compound; space group; functional; remark; magnetic moment [μB per formula unit]
TlYP2Se6; P21; r2SCAN meta-GGA; -; 0.00
MnCoGa; P-3m1; r2SCAN meta-GGA; -; 0.00
Bi4Te5; P-3m1; HSE06+D3; -; 0.00
Mg4UON4; I4/m; r2SCAN meta-GGA; -; 0.00
marcasite FeTe2; Pnnm; r2SCAN+rVV10; -; 0.00
MgVFe4; F-43m; PBEsol+SOC; doubtful; 6.01
Ba8Rh7SbF40; P-1; r2SCAN meta-GGA; -; 0.00
BiNi7O12; Cm; r2SCAN meta-GGA; another spin order may be lower; 7.0
LiMgGaH6; C2; r2SCAN meta-GGA; -; 0.00
CoIrAg; I4mm; HSE06 hybrid DFT; another spin order may be lower; 3.05
Co2Ag2Sn3; Amm2; r2SCAN meta-GGA; another spin order may be lower; 2.76
Mn3Ge5; P-4n2; r2SCAN meta-GGA; -; 0.03